According to r2SCAN, AuRb₂Br₄ (P4/mmm) has a volume of the unit cell (7 atoms) of 264.6 Å³ and a volume per atom of 37.80 Å³.
According to r2SCAN, PtLa₂O₅ (P4₂/m) has a volume of the unit cell of 495.4 Å³ and a number of formula units Z of 4.
At the PET-OMat-S+D3(BJ) (machine-learned potential) level, C₆H₆S₆ (P2₁/c) shows a volume of the unit cell (Z = 2) of 464.4 Å³.
At the AM05 level, titanium trisulfide (TiS₃) (P2₁/m) (remark: it relaxed far from the starting structure) shows a volume of the unit cell of 208.5 Å³ and a number of atoms in the cell of 8.
According to r2SCAN, Cd₃MgO₄ (P4̄3m) has a volume of the unit cell of 120.2 Å³ and a number of formula units Z of 1.
At the PET-OMat-S (machine-learned potential) level, lithium bismuthide (Li₃Bi) (P6₃/mmc) shows a volume of the unit cell (8 atoms) of 169.8 Å³.
According to PBEsol, Hf₂CO (P4/mmm) has a volume of the unit cell of 47.21 Å³, a number of atoms in the cell of 4 and a volume per atom of 11.80 Å³.
At the r2SCAN level, NiSb3 (Im-3) shows a volume of the unit cell of 775.4 Å³ and a number of formula units Z of 8.
At the r2SCAN level, RuVSbO6 (P42nm) shows a volume of the unit cell (Z = 2) of 194.8 Å³ and a volume per atom of 10.82 Å³.
At the rVV10 level, HfSeS (P3m1) shows a volume of the unit cell of 72.69 Å³ and a number of atoms in the cell of 3.
At the PBE+U level, MnAs₂PO₉ (C2/c) shows a volume of the unit cell (52 atoms) of 724.4 Å³.
According to optB88-vdW, Co₂CaSiP (I4mm) has a volume of the unit cell (Z = 2) of 146.1 Å³.
According to LAK, Pd (Fm-3m) has a volume of the unit cell of 65.49 Å³ and a number of atoms in the cell of 4.
According to r2SCAN+rVV10, ZnP₈Te (P2₁/m) has a volume of the unit cell (Z = 6) of 1328 Å³.
According to PBEsol, P2O3 (P-3m1) (remark: doubtful) has a volume of the unit cell of 84.36 Å³ and a number of atoms in the cell of 5.
At the CHGNet 0.3.0 (machine-learned potential) level, double hexagonal close-packed lanthanum shows a volume of the unit cell (4 atoms) of 150.9 Å³.